Computed values

Calculations on Sc2GaN3 (I4/mmm) with PET-OMat-S (machine-learned potential) yield a unit cell volume (Z = 2) of 132.9 Å³. Calculations on cubic SrF₂ with optB88-vdW yield a cell volume V of 198.4 Å³ and a number of atoms in the cell of 12. With GGA-PBE, we obtain for Sc4O3Se3 (R32) a unit cell volume (hexagonal axes, 30 atoms) of 522.7 Å³. Calculations on hexagonal Ga₂NI (P-6m2, #187) with LDA yield a cell volume of 164.8 Å³, a number of formula units Z of 2 and a volume per atom of 20.60 Å³. With r2SCAN+SOC, we obtain for Ta3HfV2C6 (P4mm) a conventional cell volume of 128.4 Å³ and a number of atoms in the cell of 12. Calculations on tetragonal Cu₅Si₂S (P4₂/m, #84) with r²SCAN yield a unit cell volume of 441.9 Å³ and a number of atoms in the cell of 32. Calculations on monoclinic MoWPt₄Si₆ (Pm, #6) with GGA-PBEsol yield a volume of the unit cell of 175.3 Å³ and a number of atoms in the cell of 12. With GGA-PBE, we obtain for rhombohedral Sn₄Se₇S (R3m, #160) a volume of the conventional unit cell (hexagonal axes) of 997.4 Å³ and a number of formula units Z of 3. Calculations on monoclinic ZrGe₃O₈ (P2, #3) with GGA-PBEsol yield a volume of the unit cell (12 atoms) of 119.4 Å³. Calculations on trigonal Na₂TeF₆ (P-31m, #162) with SevenNet-l3i5+D3(BJ) (machine-learned potential) yield a cell volume of 132.9 Å³, a number of atoms in the cell of 9 and a volume per atom of 14.76 Å³. With rigid-ion Morse (force field), we obtain for monoclinic CaZnO₂ (C2/m, #12) a unit-cell volume of 277.3 Å³ and a number of formula units Z of 6. With PET-OMat-S (machine-learned potential), we obtain for tetragonal NiCu₂Ru (P4/mmm, #123) a volume of the unit cell (Z = 1) of 48.93 Å³. Calculations on Ge3Sn2SiN8 (Pm) with GGA-PBEsol yield a volume of the conventional unit cell (14 atoms) of 185.7 Å³. With AM05, we obtain for tetragonal TiRuIr₆ (P4/mmm, #123) a cell volume V (8 atoms) of 111.3 Å³ and a volume per atom of 13.92 Å³. With GGA-PBEsol, we obtain for monoclinic Sr₅TeS₃Se (Cm, #8) a conventional cell volume (20 atoms) of 580.2 Å³ and a volume per atom of 29.01 Å³. Calculations on tetragonal TaGaCo₂ (I4/mmm, #139) with r²SCAN yield a unit cell volume of 103.3 Å³, a number of atoms in the cell of 8 and a volume per atom of 12.91 Å³. Calculations on monoclinic FeMoSi₂ (P2₁, #4) with GGA-PBEsol yield a unit cell volume (Z = 2) of 101.1 Å³. With r²SCAN, we obtain for Ti3Te4 (C2/m) a cell volume V (Z = 2) of 356.9 Å³. Calculations on orthorhombic La₃AsO₇ (Cmcm, #63) with HSE yield a unit cell volume of 633.2 Å³, a number of formula units Z of 4 and a volume per atom of 14.39 Å³. With GGA-PBEsol, we obtain for orthorhombic ScAl₄As₃Se₃ (Pmm2, #25) a volume of the conventional unit cell (Z = 1) of 275.4 Å³ and a volume per atom of 25.04 Å³. Calculations on Sn2Ge3SeTe4 (Imm2) with HSE yield a unit cell volume of 576.7 Å³, a number of atoms in the cell of 20 and a volume per atom of 28.83 Å³. Calculations on orthorhombic Ta₆Mn₅Ir (Immm, #71) with r²SCAN yield a cell volume V of 347.3 Å³ and a number of formula units Z of 2. With MACE-MPA-0 (machine-learned potential), we obtain for monoclinic ZrSi₂O₆ (C2/c, #15) a cell volume V of 479.7 Å³, a number of atoms in the cell of 36 and a volume per atom of 13.32 Å³. Calculations on cubic Y₂PdIn (Fm-3m, #225) with r²SCAN yield a volume of the conventional unit cell of 386.7 Å³ and a number of atoms in the cell of 16. Calculations on VMoF6 (R-3) with HISS yield a unit-cell volume (hexagonal axes) of 341.3 Å³ and a number of formula units Z of 3. With GGA-PBE, we obtain for trigonal Hf₂TiC₃ (P-3m1, #164) a unit-cell volume (Z = 1) of 70.85 Å³. Calculations on Rh8Cu (I4/mmm) with r²SCAN yield a unit-cell volume (Z = 2) of 244.1 Å³. With PET-OMAD-S (machine-learned potential), we obtain for trigonal GaSb₃N₃As (P3m1, #156) a unit cell volume of 150.5 Å³, a number of formula units Z of 1 and a volume per atom of 18.82 Å³. Calculations on hexagonal SrRh₆Sb₄ (P-6m2, #187) with r²SCAN yield a volume of the unit cell (11 atoms) of 202.7 Å³. Calculations on triclinic MgAlGaS₂Se₂ (P1, #1) with r²SCAN yield a unit-cell volume of 167.0 Å³, a number of formula units Z of 1 and a volume per atom of 23.86 Å³. With r²SCAN, we obtain for tetragonal WVSi₄ (I4₁/amd, #141) a unit cell volume (24 atoms) of 313.1 Å³. Calculations on PbCl3 (Fm-3m) with HSE yield a cell volume (Z = 8) of 1244 Å³ and a volume per atom of 38.87 Å³.